Simulation summary

Within DFT-r2SCAN, BiO3Sc (Pnma, orthorhombic) is found to have a unit cell volume (20 atoms) of 261.5 Å³.
tetragonal strontium stannate (I4/mcm, tetragonal) was studied in rSCAN, where its volume of the conventional unit cell (Z = 4) equals 264.4 Å³ and its volume per atom equals 13.22 Å³.
PtTe2Ti6 (P-62m, hexagonal) was studied in DFT-r2SCAN, where its unit cell volume equals 162.6 Å³, its number of formula units Z equals 1 and its volume per atom equals 18.07 Å³.
Within PET-MAD-S 1.6 (machine-learned potential), HfO8Si2Sn (I-4m2, tetragonal) is found to have a cell volume V of 257.2 Å³, a number of formula units Z of 2 and a volume per atom of 10.72 Å³.
Within PET-MAD-S 1.6 (machine-learned potential), AlAs3In3Sb (P3m1, trigonal) is found to have a cell volume of 228.0 Å³, a number of formula units Z of 1 and a volume per atom of 28.50 Å³.
GdFe3B2 (P6/mmm) was studied in DFT-r2SCAN, where its volume of the unit cell equals 69.66 Å³ and its number of formula units Z equals 1.
Within DFT-r2SCAN, AlAsMgSe (R3m, rhombohedral) is found to have a unit cell volume (hexagonal axes, 12 atoms) of 293.6 Å³.
GaInLi2Te4 (I-42m, tetragonal) was studied in OFR2, where its volume of the unit cell equals 485.3 Å³, its number of formula units Z equals 2 and its volume per atom equals 30.33 Å³.
Cr2MnO6Tl2 (Pnma, orthorhombic) was studied in r2SCAN+rVV10, where its unit cell volume equals 575.5 Å³ and its number of formula units Z equals 4.
MoNb7 (I4/mmm, tetragonal) was studied in PET-MAD-S 1.6 (machine-learned potential), where its unit cell volume equals 286.3 Å³ and its number of formula units Z equals 2.
GeLaRu2Si (I4mm, tetragonal) was studied in DFT-PBEsol, where its unit cell volume (10 atoms) equals 178.2 Å³ and its volume per atom equals 17.82 Å³.
NbOs8Ta (Pm, monoclinic) was studied in DFT-r2SCAN, where its volume of the conventional unit cell equals 147.6 Å³, its number of formula units Z equals 1 and its volume per atom equals 14.76 Å³.
Within DFT-PBEsol, GeMgSr (Pnma, orthorhombic) is found to have a unit cell volume (12 atoms) of 301.8 Å³ and a volume per atom of 25.15 Å³.
Pb3SSe2 (Immm) was studied in SevenNet-0 (machine-learned potential), where its conventional cell volume equals 348.9 Å³, its number of formula units Z equals 2 and its volume per atom equals 29.08 Å³.
Within MACE-MPA-0 (machine-learned potential), HfNb2O6 (C222) is found to have a cell volume V of 441.4 Å³ and a number of atoms in the cell of 18.
HfNb2O5 (P-1, triclinic) was studied in DFT-r2SCAN, where its cell volume V equals 898.6 Å³, its number of formula units Z equals 8 and its volume per atom equals 14.04 Å³.